Calculated properties

r2SCAN+U gives NaGdTi2O6 (Pmc21) a unit cell volume of 224.0 Å³ and a number of formula units Z of 2.
r2SCAN meta-GGA predicts that RaMn4FeGe2Sb (P4/mmm) has a unit cell volume (Z = 2) of 370.1 Å³ and a volume per atom of 20.56 Å³.
DFT (PBE) predicts that CuWS4 (P-1) has a unit-cell volume of 233.2 Å³ and a number of atoms in the cell of 12.
r2SCAN meta-GGA gives Ti5FeN6 (C2/m) (remark: not the ground state) a cell volume V of 227.3 Å³ and a number of formula units Z of 2.
DFT (PBEsol) gives PdAgC2 (R-3m) a cell volume V (hexagonal axes) of 147.8 Å³ and a number of formula units Z of 3.
r2SCAN+U predicts that RbAgMnO3 (P21/m) has a volume of the conventional unit cell (Z = 2) of 195.1 Å³.
r2SCAN meta-GGA predicts that TiTaB4 (Immm) has a volume of the conventional unit cell of 105.7 Å³ and a number of atoms in the cell of 12.
DFT (PBEsol) gives MoRh3Pt4 (I4/mmm) a cell volume V (Z = 2) of 230.7 Å³ and a volume per atom of 14.42 Å³.
Stillinger-Weber (force field) predicts that Cd2STe (Cm) has a volume of the unit cell of 465.8 Å³ and a number of formula units Z of 4.
r2SCAN+U predicts that Ba2SmCu3O6 (P4/mmm) has a volume of the conventional unit cell (12 atoms) of 178.9 Å³.
PET-MAD-S 1.6 (machine-learned potential) predicts that zinc silicon nitride (ZnSiN2) (R3m) has a unit cell volume (hexagonal axes, Z = 3) of 125.3 Å³.
revPBE predicts that MgZnO2 (R3m) has a conventional cell volume (hexagonal axes) of 304.3 Å³ and a number of formula units Z of 6.
r2SCAN meta-GGA gives Y2MgGeC (P4/mmm) a unit cell volume of 101.2 Å³ and a number of atoms in the cell of 5.
MACE-MPA-0 (machine-learned potential) predicts that Sc5PSe4 (I4/m) has a unit-cell volume (20 atoms) of 403.5 Å³.
SG4 predicts that HfCu2 (P6/mmm) has a conventional cell volume (Z = 1) of 43.70 Å³.
r2SCAN+rVV10 gives KBa4Bi3O (I4/mcm) a volume of the conventional unit cell of 1349 Å³ and a number of formula units Z of 4.
r2SCAN meta-GGA gives bismuth tetratitanate (Bi2Ti4O11) (C2/c) a conventional cell volume of 836.4 Å³, a number of formula units Z of 4 and a volume per atom of 12.30 Å³.
DFT-LDA predicts that Ta4VC2N3 (P3m1) has a unit cell volume (10 atoms) of 103.3 Å³.
PET-OMat-S (machine-learned potential) predicts that PbZnSSe (P4/mmm) has a unit cell volume (4 atoms) of 95.28 Å³.
r2SCAN meta-GGA predicts that BaTiFeAs2 (P3m1) has a cell volume V (5 atoms) of 118.4 Å³ and a volume per atom of 23.68 Å³.
OFR2 predicts that SnGe6C (P3m1) has a cell volume of 169.7 Å³ and a number of formula units Z of 1.
PET-OMat-S (machine-learned potential) gives La2Fe2SiGe3 (P-1) a volume of the unit cell of 310.1 Å³ and a number of formula units Z of 2.
DFT (PBE) predicts that PbHfO3 (Pnma) has a conventional cell volume of 284.8 Å³, a number of formula units Z of 4 and a volume per atom of 14.24 Å³.
r2SCAN meta-GGA gives CsLiPt4Al8 (R-3m) a cell volume V (hexagonal axes) of 808.5 Å³ and a number of atoms in the cell of 42.